Computed values

[r²SCAN] Fe5Al3 [Im-3m]: magnetisation = 1.41 T, spin polarisation at Fermi level = -50 %
[r²SCAN] SrCuCrSe3 [Cmcm, No. 63]: magnetisation = 0.27 T, spin polarisation at Fermi level = 80 %
[r²SCAN] Ni2PdPt9 [P4/mmm]: magnetisation = 0.27 T
[r²SCAN] Cs4La3PuO8 [R-3m]: magnetisation = 0.17 T
[r²SCAN] LiPa9O20 [P-1, No. 2]: magnetisation = 0.17 T, spin polarisation at Fermi level = 100 %
[r²SCAN] Mg4MnNb3N8 [R-3m, No. 166]: magnetisation = 0.30 T, spin polarisation at Fermi level = 37 %
[r2SCAN+U] BaMn3Cr4O12 [Im-3, No. 204]: magnetisation = 1.31 T, spin polarisation at Fermi level = 100 %
[r²SCAN] Ta2Co12P7 [P-6, No. 174]: magnetisation = 0.46 T, spin polarisation at Fermi level = 49 %
[r²SCAN] V3NiRu4 [I4/mmm, No. 139]: magnetisation = 0.065 T, spin polarisation at Fermi level = -70 %
[r²SCAN] YMnGe2 [Cmmm, No. 65]: magnetisation = 0.54 T, spin polarisation at Fermi level = 16 %
[r2SCAN+rVV10] C24H32N6NiO12 [P-1, No. 2]: magnetisation = 0.036 T
[r²SCAN] Rb6AgF12 [R-3, No. 148]: magnetisation = 0.028 T
[r²SCAN] NiRh2Pt6 [C2/m, No. 12]: magnetisation = 0.41 T, spin polarisation at Fermi level = -11 %
[r²SCAN] CsTcF6 [R-3m, No. 166]: magnetisation = 0.16 T
[r2SCAN+U] Ba2UNpO6 [P-1, No. 2]: magnetisation = 0.34 T
[r2SCAN+U] V3O5F3 [Cc, No. 9]: magnetisation = 0.19 T
[r²SCAN] Li4MnU3Se8 [R-3m]: magnetisation = 0.094 T, spin polarisation at Fermi level = 100 %
[r²SCAN] TlAg3F7 [Cm, No. 8]: magnetisation = 0.071 T, spin polarisation at Fermi level = -100 %
[r2SCAN+rVV10] Ag3PuCl6 [R-3, No. 148]: magnetisation = 0.23 T
[r²SCAN] VFe2Ni [P4/mmm, No. 123]: magnetisation = 0.71 T, spin polarisation at Fermi level = -88 %
[r²SCAN] SrAm3V4O16 [P-4m2, No. 115]: magnetisation = 0.19 T, spin polarisation at Fermi level = 1 %
[r²SCAN] CsRb2RuF6 [Pmmn, No. 59]: magnetisation = 0.054 T
[r²SCAN] Sr7Ni [C2/c, No. 15]: magnetisation = 0.014 T, spin polarisation at Fermi level = -6 %
[r²SCAN] Na3MgPu2S6 [C2/m, No. 12]: magnetisation = 0.39 T
[r2SCAN+rVV10] C22H24CoN4O8 [P-1, No. 2]: magnetisation = 0.064 T
[r²SCAN] CrNi2Pt8 [C2/m, No. 12]: magnetisation = 0.016 T, spin polarisation at Fermi level = -38 %
[r2SCAN+U] NaCuAlF6 [C2/c, No. 15]: magnetisation = 0.11 T
[r2SCAN+U] Na2SrMnV2O8 [P21/c, No. 14]: magnetisation = 0.32 T
[r²SCAN] La6ScZn2 [C2/m, No. 12]: magnetisation = 0.015 T, spin polarisation at Fermi level = 10 %
[r²SCAN] MnFeCo2 [P4/mmm]: magnetisation = 2.33 T, spin polarisation at Fermi level = -20 %
[r²SCAN] NaVP2S6 [Fdd2, No. 43]: magnetisation = 0.098 T
[r2SCAN+U] LiLa4Mn3O12 [P-1, No. 2]: magnetisation = 0.50 T, spin polarisation at Fermi level = 100 %